V3PtN in Pmmm by r²SCAN → volume of the unit cell 60.40 Å³, number of atoms in the cell 5